Computed values

## Ca2CoNi3Ge4 (space group #115)
DFT (r2SCAN) results
zz component of the Ca electric-field-gradient tensor in its principal axis system: 0.64 ×10²¹ V/m²
Ca-site field-gradient asymmetry parameter: 0.31
magnitude of the Ca quadrupole coupling constant: 0.631 MHz
highest zero-field quadrupole resonance frequency of the Ca nuclei: 0.134 MHz
zz component of the Co electric-field-gradient tensor in its principal axis system: -1.39 ×10²¹ V/m²
Co-site field-gradient asymmetry parameter: 0.00

## MgPt2In (space group P4/mmm)
DFT (r2SCAN) results
zz component of the Mg electric-field-gradient tensor in its principal axis system: -0.97 ×10²¹ V/m²
Mg-site field-gradient asymmetry parameter: 0.00
magnitude of the Mg quadrupole coupling constant: 4.67 MHz
highest zero-field quadrupole resonance frequency of the Mg nuclei: 1.40 MHz
zz component of the In electric-field-gradient tensor in its principal axis system: -2.09 ×10²¹ V/m²
In-site field-gradient asymmetry parameter: 0.00

## FeZrSbO6 (space group P312)
r2SCAN+U results
zz component of the Fe electric-field-gradient tensor in its principal axis system: 1.93 ×10²¹ V/m²
Fe-site field-gradient asymmetry parameter: 0.00
zz component of the Zr electric-field-gradient tensor in its principal axis system: -1.39 ×10²¹ V/m²
Zr-site field-gradient asymmetry parameter: 0.00
magnitude of the Zr quadrupole coupling constant: 5.91 MHz
highest zero-field quadrupole resonance frequency of the Zr nuclei: 1.77 MHz

## TbAsSe (space group #62)
DFT (r2SCAN) results
zz component of the As electric-field-gradient tensor in its principal axis system: -32.0 ×10²¹ V/m²
As-site field-gradient asymmetry parameter: 0.21
magnitude of the As quadrupole coupling constant: 240 MHz
highest zero-field quadrupole resonance frequency of the As nuclei: 121 MHz
zz component of the Se electric-field-gradient tensor in its principal axis system: -4.07 ×10²¹ V/m²
Se-site field-gradient asymmetry parameter: 0.34

## K2Ba3Cu2Sb2S10 (space group #12)
r2SCAN+rVV10 results
zz component of the K electric-field-gradient tensor in its principal axis system: 1.16 ×10²¹ V/m²
K-site field-gradient asymmetry parameter: 0.84
magnitude of the K quadrupole coupling constant: 1.69 MHz
highest zero-field quadrupole resonance frequency of the K nuclei: 0.938 MHz
zz component of the Cu electric-field-gradient tensor in its principal axis system: -2.45 ×10²¹ V/m²
Cu-site field-gradient asymmetry parameter: 0.72

## Ca2MgZn (space group #123)
DFT (r2SCAN) results
zz component of the Ca electric-field-gradient tensor in its principal axis system: 0.08 ×10²¹ V/m²
Ca-site field-gradient asymmetry parameter: 0.35
magnitude of the Ca quadrupole coupling constant: 0.083 MHz
highest zero-field quadrupole resonance frequency of the Ca nuclei: 0.018 MHz
zz component of the Mg electric-field-gradient tensor in its principal axis system: -0.46 ×10²¹ V/m²
Mg-site field-gradient asymmetry parameter: 0.00

## Ti3Ta2Nb2 (space group #12)
DFT (r2SCAN) results
zz component of the Ta electric-field-gradient tensor in its principal axis system: 6.72 ×10²¹ V/m²
Ta-site field-gradient asymmetry parameter: 0.24
magnitude of the Ta quadrupole coupling constant: 515 MHz
highest zero-field quadrupole resonance frequency of the Ta nuclei: 110 MHz
zz component of the Nb electric-field-gradient tensor in its principal axis system: -1.58 ×10²¹ V/m²
Nb-site field-gradient asymmetry parameter: 0.59

## CrSnF4 (space group #15)
r2SCAN+U results
zz component of the Cr electric-field-gradient tensor in its principal axis system: -4.16 ×10²¹ V/m²
Cr-site field-gradient asymmetry parameter: 0.49
magnitude of the Cr quadrupole coupling constant: 15.1 MHz
highest zero-field quadrupole resonance frequency of the Cr nuclei: 7.84 MHz
zz component of the Sn electric-field-gradient tensor in its principal axis system: -2.36 ×10²¹ V/m²
Sn-site field-gradient asymmetry parameter: 0.81

## NaEu(SO4)2 (space group #11)
DFT (r2SCAN) results
zz component of the Na electric-field-gradient tensor in its principal axis system: -0.86 ×10²¹ V/m²
Na-site field-gradient asymmetry parameter: 0.83
magnitude of the Na quadrupole coupling constant: 2.16 MHz
highest zero-field quadrupole resonance frequency of the Na nuclei: 1.20 MHz

## NdNi2As2 (space group I4/mmm)
DFT (r2SCAN) results
zz component of the Ni electric-field-gradient tensor in its principal axis system: 1.38 ×10²¹ V/m²
Ni-site field-gradient asymmetry parameter: 0.00
magnitude of the Ni quadrupole coupling constant: 5.40 MHz
highest zero-field quadrupole resonance frequency of the Ni nuclei: 2.70 MHz
zz component of the As electric-field-gradient tensor in its principal axis system: 15.4 ×10²¹ V/m²
As-site field-gradient asymmetry parameter: 0.00

## LaRhPdGa2 (space group #129)
DFT (r2SCAN) results
zz component of the Pd electric-field-gradient tensor in its principal axis system: -2.71 ×10²¹ V/m²
Pd-site field-gradient asymmetry parameter: 0.00
magnitude of the Pd quadrupole coupling constant: 43.2 MHz
highest zero-field quadrupole resonance frequency of the Pd nuclei: 13.0 MHz

## Na2HfTeO6 (space group R-3)
DFT (r2SCAN) results
zz component of the Na electric-field-gradient tensor in its principal axis system: 1.03 ×10²¹ V/m²
Na-site field-gradient asymmetry parameter: 0.00
magnitude of the Na quadrupole coupling constant: 2.59 MHz
highest zero-field quadrupole resonance frequency of the Na nuclei: 1.30 MHz
zz component of the Hf electric-field-gradient tensor in its principal axis system: 2.26 ×10²¹ V/m²
Hf-site field-gradient asymmetry parameter: 0.00